Calculations on tetragonal BaNiC$_2$ (space group P4/mmm, tetragonal) with r²SCAN+rVV10 yield a unit-cell volume of 83.64 Å³ and a number of atoms in the cell of 4.
With DFT (PBE), we obtain for orthorhombic TaW$_3$ (space group Ama2, orthorhombic) a unit-cell volume of 269.3 Å³ and a number of atoms in the cell of 16.
Calculations on tetragonal InPS$_4$ (space group I-4, tetragonal) with DFT (PBE) yield a unit-cell volume (12 atoms) of 314.3 Å³.
With DFT (r2SCAN), we obtain for tetragonal AgAuF$_2$ (space group I-42d, tetragonal) a unit cell volume of 236.2 Å³ and a number of formula units Z of 4.
Calculations on tetragonal HfTiO$_4$ (space group P4/mmm, tetragonal) with SevenNet-l3i5 (machine-learned potential) yield a unit cell volume of 61.16 Å³ and a number of atoms in the cell of 6.
With r²SCAN+U+rVV10, we obtain for rhombohedral K$_3$Cr$_4$F$_{12}$ (space group R-3m, rhombohedral) a volume of the conventional unit cell (hexagonal axes, Z = 3) of 919.4 Å³.
Calculations on tetragonal K$_2$MoOF$_5$ (space group I4mm, tetragonal) with DFT (r2SCAN) yield a cell volume V (18 atoms) of 292.0 Å³.
With DFT (PBE), we obtain for NiAs-type MnSb (space group P63/mmc) a cell volume (Z = 2) of 81.41 Å³.
Calculations on trigonal Na$_2$Ga$_4$O$_7$ (space group P-3, trigonal) with DFT (r2SCAN) yield a unit-cell volume (13 atoms) of 149.9 Å³.
With DFT (r2SCAN), we obtain for cubic Co$_2$P (space group Fm-3m, cubic) a conventional cell volume of 133.1 Å³, a number of formula units Z of 4 and a volume per atom of 11.09 Å³.
With DFT (PBEsol), we obtain for orthorhombic InF$_3$ (space group Pnma, orthorhombic) a unit-cell volume of 184.4 Å³ and a number of formula units Z of 4.
Calculations on tetragonal NdCoGe (space group P4/nmm, tetragonal) with DFT (r2SCAN) yield a volume of the conventional unit cell (Z = 2) of 120.8 Å³ and a volume per atom of 20.14 Å³.
With r²SCAN+rVV10, we obtain for triclinic BiAuO(SO$_4$) (space group P-1, triclinic) a unit cell volume of 229.0 Å³ and a number of formula units Z of 2.
With DFT (PBEsol), we obtain for orthorhombic ZrSiO$_4$ (space group Cmmm, orthorhombic) a unit cell volume of 123.3 Å³ and a number of formula units Z of 2.
With r²SCAN+rVV10, we obtain for triclinic CuNb$_2$S$_5$O (space group P1, triclinic) a unit cell volume of 186.9 Å³ and a number of atoms in the cell of 9.
With DFT (r2SCAN), we obtain for tetragonal Rh$_2$TiSb (space group I4/mmm, tetragonal) a unit cell volume of 124.6 Å³, a number of atoms in the cell of 8 and a volume per atom of 15.57 Å³.
Calculations on Bi₂TeSeS (space group No. 12) with PET-MAD-S 1.6+D3(BJ) (machine-learned potential) yield a volume of the unit cell of 592.6 Å³ and a number of formula units Z of 4.
With r²SCAN+U, we obtain for monoclinic Ti$_8$O$_{11}$ (space group C2/m, monoclinic) a volume of the conventional unit cell of 413.4 Å³ and a number of formula units Z of 2.
With r²SCAN+rVV10, we obtain for monoclinic Cs$_3$GeTe$_3$ (space group C2/c, monoclinic) a volume of the conventional unit cell (Z = 8) of 2438 Å³.
Calculations on tetragonal ZrIrPt$_2$ (space group P4/mmm, tetragonal) with DFT (r2SCAN) yield a unit cell volume of 63.76 Å³, a number of atoms in the cell of 4 and a volume per atom of 15.94 Å³.
Calculations on β-MnS (space group F-43m) with revPBE yield a cell volume (8 atoms) of 171.2 Å³ and a volume per atom of 21.40 Å³.
Calculations on tetragonal CdO (space group P4$_2$/mnm, tetragonal) with DFT (r2SCAN) yield a conventional cell volume of 137.6 Å³ and a number of formula units Z of 4.
With DFT (r2SCAN), we obtain for cubic TbHg$_6$Tl (space group Fm-3m, cubic) a cell volume of 811.8 Å³ and a number of atoms in the cell of 32.
Calculations on Ti3NbMoAl3 (space group P4mm) with SevenNet-l3i5 (machine-learned potential) (remark: doubtful: it relaxed to a cell whose proportions differ from the given one's by over 8%) yield a unit cell volume (8 atoms) of 131.3 Å³.
Calculations on CsGaSe$_2$-mC64 with DFT (r2SCAN) yield a cell volume (64 atoms) of 2074 Å³.
With DFT (PBEsol), we obtain for cubic TiMoCu (space group F-43m, cubic) a cell volume V of 207.0 Å³ and a number of formula units Z of 4.
With DFT (PBE), we obtain for hexagonal Zr$_7$Nb$_2$ (space group P-6m2, hexagonal) a cell volume (9 atoms) of 197.2 Å³ and a volume per atom of 21.91 Å³.
With vdW-DF3-opt2, we obtain for orthorhombic TiRh$_5$ (space group Cmmm, orthorhombic) a unit cell volume (12 atoms) of 167.4 Å³ and a volume per atom of 13.95 Å³.
With r²SCAN+rVV10, we obtain for 3C-BaRuO$_3$ a unit cell volume of 65.24 Å³ and a number of formula units Z of 1.
Calculations on NaLaBiI (space group P4/mmm) with DFT (r2SCAN) yield a conventional cell volume (Z = 1) of 143.5 Å³.
With vdW-DF-cx, we obtain for tetragonal LiAlI$_4$ (space group I-4, tetragonal) a unit cell volume (12 atoms) of 454.5 Å³.
Calculations on Ca6AgAuAl4 (space group I4/mmm) with HSEsol yield a conventional cell volume (Z = 2) of 592.6 Å³.